Calculated properties

Q: What does our DFT code (r2SCAN) give for 4H-SiC grown at T = 2200 °C with anion share 1 and doped with Al to 10^20.45 cm^-3?
A: The log10 of the hole concentration in cm⁻³ is 20.45 and the dopant chemical potential relative to saturation is -0.203 eV.

Task: estimate the HSE (33% exact exchange) defect energies in mass action result for a sample of SnS with 10^20.4 Na and 10^20.5 Sb dopant atoms per cubic centimeter that was grown at 700 °C (anion share 1, hydrogen pressure 10^−2.5 bar) before annealing at 275 °C (remark: hydrogen from H2 or its compound with the anion, whichever gives it the lower chemical potential).
Answer: log10 of the hole concentration in cm⁻³ 19.67, log₁₀ of the solute saturation concentration in cm⁻³ 20.60 and dopant chemical potential relative to saturation -0.0684 eV

Task: estimate the DFT code (r2SCAN) result for WS2, doped with 10^17 cm⁻³ Ta, grown at 900 °C with anion share 0.
Answer: log10 of the hole concentration in cm⁻³ 16.80, acceptor depth 0.110 eV and dopant chemical potential relative to saturation -1.49 eV

Q: What does our DFT code (r2SCAN) give for Si, doped with 10^20.07 cm⁻³ B, grown at 800 °C?
A: The log10 of the hole concentration in cm⁻³ is 20.07, the acceptor depth is 0.0274 eV and the dopant chemical potential relative to saturation is 0.278 eV.

Task: estimate the DFT code (r2SCAN) result for CuInSe2, doped with 10^18 cm⁻³ Cd, grown at 950 °C with anion share 0.95 and copper share 1.
Answer: log10 of the hole concentration in cm⁻³ 21.15, base-10 logarithm of the compensating charge per cubic centimeter 19.44 and dopant chemical potential relative to saturation -0.841 eV

Task: estimate the VASP (PBEsol) result for GaAs:C ([C] = 10^15.5 cm⁻³, growth temperature 550 °C, anion share 0.8).
Answer: log10 of the hole concentration in cm⁻³ 16.42, base-10 logarithm of the compensating charge per cubic centimeter 12.61 and dopant chemical potential relative to saturation 1.02 eV

Task: estimate the VASP (PBEsol) result for a solid solution of 50% Si in Ge grown at 850 °C and containing 10^19.5 Al dopant atoms per cm³.
Answer: log10 of the hole concentration in cm⁻³ 19.50 and dopant chemical potential relative to saturation -0.236 eV

Q: What does VASP (PBEsol with hybrid band edges) give for MoS2 with 10% WS2, doped with 10^20.6 cm⁻³ Ta, grown at 1100 °C with anion share 0.7 and 10^−2 bar of hydrogen, annealed at 500 °C (remark: hydrogen from H2 or its compound with the anion, whichever gives it the lower chemical potential)?
A: The log10 of the hole concentration in cm⁻³ is 20.60, the log₁₀ of the solute saturation concentration in cm⁻³ is 20.59 and the dopant chemical potential relative to saturation is 0.00535 eV.

Task: estimate the DFT code (r2SCAN) result for beryllium-doped InP with a dopant concentration of 10^18.35 cm⁻³, grown at 1000 °C and anion share 0.7.
Answer: log10 of the hole concentration in cm⁻³ 18.26, acceptor depth 0.0331 eV, base-10 logarithm of the compensating charge per cubic centimeter 13.88 and dopant chemical potential relative to saturation -0.0927 eV

Task: estimate the DFT code (r2SCAN) result for ZnSe, doped with 10^17.7 cm⁻³ Na and 10^16 cm⁻³ Be, grown at 875 °C with anion share 0.9.
Answer: log10 of the hole concentration in cm⁻³ 17.65, acceptor depth 0.0820 eV and dopant chemical potential relative to saturation -0.320 eV

Task: estimate the VASP (PBEsol with hybrid band edges) result for selenium-doped CuI with a dopant concentration of 10^19.25 cm⁻³, grown at 350 °C and anion share 0.69.
Answer: log10 of the hole concentration in cm⁻³ 18.94, base-10 logarithm of the compensating charge per cubic centimeter 19.01, log₁₀ of the solute saturation concentration in cm⁻³ 17.27 and dopant chemical potential relative to saturation 0.128 eV

Task: estimate the VASP (PBEsol) result for ZnTe doped to 10^17.26 atoms/cm³ with copper and to 10^17.5 atoms/cm³ with sulfur (grown at 1000 °C, anion share 0.8).
Answer: log10 of the hole concentration in cm⁻³ 19.25, base-10 logarithm of the compensating charge per cubic centimeter 13.74, log₁₀ of the solute saturation concentration in cm⁻³ 20.58 and dopant chemical potential relative to saturation -0.825 eV

Task: estimate the VASP (PBEsol with hybrid band edges) result for ZnTe doped to 10^19.42 atoms/cm³ with arsenic and to 10^20.7 atoms/cm³ with sulfur (grown at 1000 °C, anion share 0.37).
Answer: log10 of the hole concentration in cm⁻³ 19.41, acceptor depth 0.0495 eV, base-10 logarithm of the compensating charge per cubic centimeter 17.86 and dopant chemical potential relative to saturation -0.0169 eV

Q: What does VASP (PBEsol with hybrid band edges) give for lithium-doped CdTe with a dopant concentration of 10^16.75 cm⁻³, grown at 1000 °C and anion share 0.8?
A: The log10 of the hole concentration in cm⁻³ is 17.44, the acceptor depth is 0.0498 eV, the log₁₀ of the solute saturation concentration in cm⁻³ is 21.42 and the dopant chemical potential relative to saturation is -1.09 eV.

Task: estimate the VASP (PBEsol) result for CdTe–ZnTe mixed crystal with 50% ZnTe and As impurities at a density of 10^18.35 cm⁻³ (growth conditions: 950 °C, anion share 0.42).
Answer: log10 of the hole concentration in cm⁻³ 18.42, base-10 logarithm of the compensating charge per cubic centimeter 14.32, log₁₀ of the solute saturation concentration in cm⁻³ 19.95 and dopant chemical potential relative to saturation -0.671 eV

Task: estimate the DFT code (r2SCAN) result for beryllium-doped BAs with a dopant concentration of 10^18 cm⁻³, grown at 900 °C and anion share 0.7.
Answer: log10 of the hole concentration in cm⁻³ 17.86, acceptor depth 0.0464 eV and dopant chemical potential relative to saturation -0.633 eV